compound, space group, method, remark, mean altermagnetic splitting in HSE06 [eV]
Mo2ZnCuO8, No. 1, a test of r2SCAN+U's magnetic order (no splitting calculated), not an altermagnet, 0.000